Computed values

compound, symmetry, case, method, remark, result
AgPbS2SeY, Cmcm, -, hybrid DFT (HSE06), -, cell volume per atom 24 Å^3/atom
AgAuGa2O4, P-6m2, -, DFT (r2SCAN), -, heat of formation -1.4 eV/atom
As4Rh5Sr2, Fmmm, -, DFT (r2SCAN), -, R(450 nm) 42 %; R(550 nm) 46 %; R(633 nm) 49 %; R(650 nm) 49 %
F2Np2O5Rb3, Cmmm, -, r2SCAN+U, -, "n(O 2p) per atom summed over filled states 4.7; oxygen 2p band centre (filled states only, valence band top at zero) -2.73 eV; n(F 2p) per atom summed over filled states 5.7; fluorine 2p band centre (filled states only, valence band top at zero) -4.52 eV"
Au2MoNi, P4mm, -, DFT (r2SCAN), -, interband ε2 at 0.5 eV 98; interband ε2 at 0.75 eV 73; interband ε2 at 1 eV 59; interband ε2 at 1.25 eV 41; interband ε2 at 1.5 eV 32; interband ε2 at 2 eV 22
Cl5Hg2U, I4/mmm, -, r2SCAN+rVV10, -, DOS(EF) (with SOC) 0.21 per eV per atom
PdPS, Pbcn, -, HSE06+D3, -, heat of formation -0.6 eV/atom
La2Si2O7 (011) on a TaON (100) substrate, -, -, r2SCAN+rVV10, -, work per unit area to separate the interface into two free surfaces 1.08 J m⁻²; shortest film–substrate distance 2.06 Å; interface dipole barrier -2.38 eV
Al2ScZn, Ama2, -, DFT (r2SCAN), -, calculated E_gap 0.0 eV
amorphous B15Co51Cr34, -, -, DFT (r2SCAN), a learned potential made the glass, mass density ρm 7.65 g/cm3
InPdTi, Cmcm, -, DFT (r2SCAN), -, d ln M/d ln V 2.39; bulk modulus B 123 GPa
La4MgSi3O13, P63, -, DFT (r2SCAN), -, average La vibrational frequency ωav 138 1/cm; average Mg vibrational frequency ωav 244 1/cm; average Si vibrational frequency ωav 593 1/cm; average O vibrational frequency ωav 449 1/cm
GaGe2NdO7, P21/c, -, DFT (r2SCAN), -, electron DOS effective mass 0.38 m_0; electron effective density of states (Nc) at 300 K 5.8e+18 per cm³; ΔE to next CB 1.26 eV; mh 4.2 m_0; hole density-of-states effective mass 6.3 m_0; effective density of states at the valence band edge at 300 K 4e+20 per cm³
IrLiPbZr, F-43m, -, WC, -, electron effective mass 0.61 m_0
Nb2Ta5, -, "(101) slab, ~10 Å slab cut parallel to {710} of the cubic parent structure, with Ti occupying the outermost Ta sites", DFT (r2SCAN), -, calculated E_gap 0.0 eV
CoLa2NZn, P4/mmm, -, DFT (r2SCAN), -, perceptual lightness L* 79; CIELAB a* -1; b* value 2; chroma in the CIE L*a*b* colour space 2